Simulation summary

r2SCAN with HSE06 band edges run on Bi₆O₈S in R3̄, rhombohedral, V_O center, growth environment most conducive to this defect, lattice site 6c (0, 0, 0.4) (remark: further charges may be stable; The perfect crystal gains by a distortion that a defect or a carrier set off in another calculation, so it is probably unstable at 0 K, and these numbers are for the undistorted form) finished: formation energy with Fermi level in mid gap = -0.54 eV
r2SCAN with HSE06 band edges run on AuAsOS in P2₁, monoclinic, N_S center, Wyckoff position 2a at (0.22, 0.2, 0.81), chemical potentials most favourable to the defect (remark: further charges may be stable) finished: formation energy with Fermi level in mid gap = 2.82 eV
r2SCAN+rVV10 with HSE06 band edges run on Cd₄MgTe₅ in R3m, rhombohedral, Teᵢ center, growth conditions giving the lowest defect formation energy finished: formation energy with Fermi level in mid gap = 1.71 eV
r2SCAN with HSE06 band edges run on In₂BaO₄ in P2₁/c, monoclinic, Sn_In center, Wyck. 4e, frac. coords 0.08 0.24 0.19, defect's lowest-energy growth limit finished: formation energy with Fermi level in mid gap = -0.85 eV
r2SCAN with HSE06 band edges run on scheelite-type potassium periodate, V_K center, reservoirs: phases into which the host would decompose (remark: further charges may be stable) finished: formation energy with Fermi level in mid gap = 2.05 eV
r2SCAN+rVV10 with HSE06 band edges run on Ag3NbSe2S2 in Cmm2, Se on S's site, in the growth that favours it most (remark: Its formation energy is below zero at every Fermi level, so either the crystal takes up this defect in bulk, or a competing phase that would limit it isn't listed) finished: formation energy with Fermi level in mid gap = -0.12 eV
r2SCAN with HSE06 band edges run on orthorhombic inverse perovskite Ca₃SiO in Pnma, orthorhombic, Cl_O center, growth conditions giving the lowest defect formation energy (remark: further charges may be stable) finished: formation energy with Fermi level in mid gap = 2.03 eV
r2SCAN with HSE06 band edges run on silver tungsten oxide (Ag₂WO₄) in Pnnm, orthorhombic, V_Ag center, Wyckoff position 4e at (0, 0, 0.28), chemical potentials fixed by the host's decomposition products (remark: further charges may be stable) finished: formation energy with Fermi level in mid gap = 0.21 eV
r2SCAN with HSE06 band edges run on InY₃O₆ in R3̄, rhombohedral, Zr_Y center, growth conditions giving the lowest defect formation energy finished: formation energy with Fermi level in mid gap = -0.16 eV
r2SCAN with HSE06 band edges run on magnesium metagermanate ilmenite, Li_Mg center, growth conditions giving the lowest defect formation energy (remark: further charges may be stable) finished: formation energy with Fermi level in mid gap = 0.30 eV
r2SCAN with HSE06 band edges run on ditellurium pentoxide (Te₂O₅) in P2₁, monoclinic, V_O center, 2a site (0.17, 0.58, 0.79), in equilibrium with the host's decomposition products (remark: further charges may be stable) finished: formation energy with Fermi level in mid gap = 1.75 eV
r2SCAN+rVV10 with HSE06 band edges run on CdHg₂MgTe₄ in I4̄2m, tetragonal, V_Cd center, growth conditions giving the lowest defect formation energy finished: formation energy with Fermi level in mid gap = 1.20 eV
r2SCAN+rVV10 with HSE06 band edges run on Cd2Ge2As3P in C2, As vacancy, site 4c at 0.25 0.26 0.72, in the growth that favours it most (remark: further charges may be stable) finished: formation energy with Fermi level in mid gap = 1.57 eV
r2SCAN with HSE06 band edges run on tetragonal cadmium diphosphide, S_P center, Wyckoff site 8b, x = 0.02, y = 0.02, z = 0.63, growth conditions minimizing the defect formation energy finished: formation energy with Fermi level in mid gap = 1.44 eV
r2SCAN+rVV10 with HSE06 band edges run on ZnCdTe₂ in P4̄m2, tetragonal, V_Cd center, growth conditions giving the lowest defect formation energy finished: formation energy with Fermi level in mid gap = 0.72 eV
r2SCAN with HSE06 band edges run on Bi25GaO39 in P1, interstitial O, in the growth that favours it most finished: formation energy with Fermi level in mid gap = 0.55 eV
r2SCAN with HSE06 band edges run on Ga₄AsP₃ in P4̄3m, cubic, P_Ga center, growth conditions giving the lowest defect formation energy finished: formation energy with Fermi level in mid gap = 2.19 eV
r2SCAN with HSE06 band edges run on GaAl3O6 in P-1, N on O's site, site 2i at 0.26 0.51 0.0, in the growth that favours it most finished: formation energy with Fermi level in mid gap = 2.46 eV
r2SCAN+rVV10 with HSE06 band edges run on ScYSe₃ in C2/m, monoclinic, Seᵢ center, growth conditions giving the lowest defect formation energy (remark: further charges may be stable) finished: formation energy with Fermi level in mid gap = 1.46 eV
r2SCAN+rVV10 with HSE06 band edges run on Zn₂TeSe in Cm, monoclinic, Eu_Zn center, Wyckoff position 2a at (0.75, 0, 0.22), chemical potentials most favourable to the defect (remark: further charges may be stable) finished: formation energy with Fermi level in mid gap = 1.52 eV
r2SCAN+rVV10 with HSE06 band edges run on In3AsSe6 in P-1, Sn on As's site, in the growth that favours it most finished: formation energy with Fermi level in mid gap = 0.45 eV
r2SCAN+rVV10 with HSE06 band edges run on MoSeS in P-6m2, S vacancy, in the growth that favours it most finished: formation energy with Fermi level in mid gap = 1.90 eV
r2SCAN with HSE06 band edges run on SnAlSbO₆ in P3̄1c, trigonal, N_O center, growth conditions giving the lowest defect formation energy (remark: further charges may be stable) finished: formation energy with Fermi level in mid gap = 3.42 eV
r2SCAN+rVV10 with HSE06 band edges run on Bi₂Ge₂S₅ in P3̄m1, trigonal, V_S center, Wyckoff position 1a at (0, 0, 0), chemical potentials most favourable to the defect (remark: further charges may be stable; By its imaginary polar vibration the perfect crystal would distort at 0 K, and these numbers are for the undistorted form) finished: formation energy with Fermi level in mid gap = -0.58 eV
r2SCAN with HSE06 band edges run on monoclinic tungstic oxide in P2₁/c, monoclinic, Cuᵢ center, growth conditions giving the lowest defect formation energy (remark: further charges may be stable) finished: formation energy with Fermi level in mid gap = -1.46 eV
r2SCAN with HSE06 band edges run on β-potassium tetrahydroborate, Ca_K center, reservoirs: phases into which the host would decompose (remark: further charges may be stable) finished: formation energy with Fermi level in mid gap = 0.29 eV
r2SCAN+rVV10 with HSE06 band edges run on MgGeSb2 in I-42d, interstitial H, in the growth that favours it most finished: formation energy with Fermi level in mid gap = 1.66 eV
r2SCAN+rVV10 with HSE06 band edges run on HgAg₂GeTeSe₃ in Cm, monoclinic, V_Se center, Wyckoff position 2a at (0.83, 0, 0.7), chemical potentials most favourable to the defect (remark: further charges may be stable) finished: formation energy with Fermi level in mid gap = 0.80 eV
r2SCAN with HSE06 band edges run on Ga₃InN₄ in P3m1, trigonal, N_Ga center, 1b position, fractional coordinates 1/3, 2/3, 0.74, at the chemical potentials of the compound's decomposition products (remark: further charges may be stable) finished: formation energy with Fermi level in mid gap = 5.78 eV
r2SCAN+rVV10 with HSE06 band edges run on zinc telluride (ZnTe), N_Te center, growth conditions giving the lowest defect formation energy finished: formation energy with Fermi level in mid gap = 1.56 eV
r2SCAN with HSE06 band edges run on AgYSe₂ in P2₁2₁2₁, orthorhombic, Seᵢ center, growth conditions giving the lowest defect formation energy (remark: further charges may be stable) finished: formation energy with Fermi level in mid gap = 0.85 eV
r2SCAN with HSE06 band edges run on GaInAg₂S₄ in I4̄, tetragonal, Cr_Ga center, growth conditions giving the lowest defect formation energy (remark: further charges may be stable) finished: formation energy with Fermi level in mid gap = 1.18 eV